{"compound": "triclinic Cu2 S1 Se3 Sn1 Zn1", "space_group": "P1", "method": "GW (G₀W₀@HSE06)", "Z factor at the valence band edge": 0.73, "Z(CBM)": 0.77}
{"compound": "Cu2InGaS4", "space_group": "I-4", "method": "GW (G₀W₀@r2SCAN)", "Z factor at the valence band edge": 0.70, "Z(CBM)": 0.78}
{"compound": "orthorhombic Cu1 O3 Sr2", "space_group": "Immm", "method": "GW (G₀W₀@r2SCAN)", "Z factor at the valence band edge": 0.68, "Z(CBM)": 0.64}
{"compound": "orthorhombic Cu2 O1", "space_group": "Imma", "method": "GW (G₀W₀@HSE06)", "Z factor at the valence band edge": 0.71, "Z(CBM)": 0.81}
{"compound": "tetragonal Ba1 Cd1 F1 Sb1", "space_group": "P4/nmm", "method": "GW (G₀W₀@r2SCAN)", "Z factor at the valence band edge": 0.78, "Z(CBM)": 0.80, "theoretical E_g (with SOC) [eV]": 0.87, "theoretical smallest same-k valence-to-conduction gap with SOC [eV]": 0.87}